We ran r²SCAN+rVV10 on Cs₂Cu₂TiSe₄ (P4₂/mcm, #132) and found that its electric field gradient Vzz at Cs is -6.44 ×10²¹ V/m², its quadrupole asymmetry parameter for cesium is 0.39, its magnitude of CQ(Cs) is 0.534 MHz, its highest ν_NQR(Cs) is 0.113 MHz, its electric field gradient Vzz at Cu is 1.59 ×10²¹ V/m² and its quadrupole asymmetry parameter for copper is 0.31. When PbMgO3 (R3c) is calculated with DFT-r2SCAN, the electric field gradient Vzz at O is 9.10 ×10²¹ V/m², the quadrupole asymmetry parameter for oxygen is 0.46, the magnitude of CQ(O) is 5.63 MHz and the highest ν_NQR(O) is 1.63 MHz. When Zr₂TiNi₃PdAs₄ (Pm, #6) is calculated with DFT-r2SCAN, the electric field gradient Vzz at Ti is -2.20 ×10²¹ V/m², the quadrupole asymmetry parameter for titanium is 0.10, the magnitude of CQ(Ti) is 13.1 MHz and the highest ν_NQR(Ti) is 2.81 MHz. When TiAgB (P-3m1) is calculated with DFT-r2SCAN, the electric field gradient Vzz at B is 0.03 ×10²¹ V/m². When Mg₄In₂Ga (Immm, #71) is calculated with DFT-r2SCAN, the electric field gradient Vzz at In is -11.9 ×10²¹ V/m², the quadrupole asymmetry parameter for indium is 0.42, the magnitude of CQ(In) is 222 MHz, the highest ν_NQR(In) is 36.4 MHz, the electric field gradient Vzz at Ga is 8.21 ×10²¹ V/m² and the quadrupole asymmetry parameter for gallium is 0.43. We ran r²SCAN+rVV10 on C₉H₁₁Cd₂NO₁₃ (P1̄, #2) and found that its electric field gradient Vzz at N is -7.86 ×10²¹ V/m², its quadrupole asymmetry parameter for nitrogen is 0.26, its magnitude of CQ(N) is 3.88 MHz and its highest ν_NQR(N) is 3.16 MHz. We ran DFT-r2SCAN on YZn₂Ge (P4/mmm, #123) and found that its electric field gradient Vzz at Y is 2.08 ×10²¹ V/m², its quadrupole asymmetry parameter for yttrium is 0.00, its electric field gradient Vzz at Zn is -2.36 ×10²¹ V/m², its quadrupole asymmetry parameter for zinc is 0.98, its magnitude of CQ(Zn) is 6.98 MHz and its highest ν_NQR(Zn) is 1.85 MHz. When AgCd₂AlTe₄ (I4̄2m, #121) is calculated with r²SCAN+rVV10, the electric field gradient Vzz at Ag is 3.50 ×10²¹ V/m², the quadrupole asymmetry parameter for silver is 0.00, the electric field gradient Vzz at Cd is -0.69 ×10²¹ V/m², the quadrupole asymmetry parameter for cadmium is 0.00, the electric field gradient Vzz at Al is 0.072 ×10²¹ V/m² and the quadrupole asymmetry parameter for aluminum is 0.00.